Formula  Symmetry  Method  Result
GaAl3As3Bi  R3m  DFT-PBEsol  unit cell volume (hexagonal axes, 24 atoms) 598.5 Å³
LaNi2BiSi  I4mm  DFT-PBE  unit cell volume (Z = 2) 195.8 Å³
G-phase Hf6Pd16Si7  -  DFT (LDA)  unit cell volume (Z = 4) 1710 Å³
ZrP2O6F2  P-3m1  vdW-DF-cx  unit cell volume 142.9 Å³; number of formula units Z 1
Al4GaP3Se3  Pmm2  MACE-MPA-0 (machine-learned potential)  unit cell volume 252.1 Å³; number of formula units Z 1
Ir4Rh6NiPt3  P1  PET-OMat-S (machine-learned potential)  unit cell volume (Z = 1) 200.2 Å³
SnGe2Pb2  Imm2  DFT-PBEsol  unit cell volume (Z = 4) 643.1 Å³; volume per atom 32.16 Å³
NdPtAl3  I4mm  DFT-r2SCAN  unit cell volume 197.7 Å³; number of atoms in the cell 10; volume per atom 19.77 Å³